{"compound": "CaAl2As2", "space_group": "R-3m", "method": "PET-OMat-S (machine-learned potential)", "unit cell volume (hexagonal axes) [Å³]": 355.4, "number of formula units Z": 3}
{"compound": "FrAg3S2", "space_group": "P-3m1", "method": "r²SCAN", "volume of the conventional unit cell (6 atoms) [Å³]": 194.6}
{"compound": "Ga3Ge2As2", "space_group": "Cm", "method": "GGA-PBEsol", "cell volume V [Å³]": 638.7, "number of atoms in the cell": 28}
{"compound": "AcCuC", "space_group": "C2/m", "method": "r²SCAN", "conventional cell volume [Å³]": 250.9, "number of formula units Z": 4, "volume per atom [Å³]": 20.91}
{"compound": "PtAg3", "space_group": "Pm-3m", "method": "r²SCAN", "unit cell volume [Å³]": 66.64, "number of formula units Z": 1}
{"compound": "Sr2HfZrO6", "space_group": "P4/mmm", "method": "MACE-MPA-0 (machine-learned potential)", "unit cell volume (10 atoms) [Å³]": 144.9, "volume per atom [Å³]": 14.49}
{"compound": "Ca4Rh9Pb3B2", "space_group": "P-6m2", "method": "r²SCAN", "conventional cell volume [Å³]": 316.3, "number of atoms in the cell": 18}
{"compound": "Ti4Si3Ge", "space_group": "C2/m", "method": "GGA-PBE", "unit cell volume [Å³]": 481.0, "number of formula units Z": 4}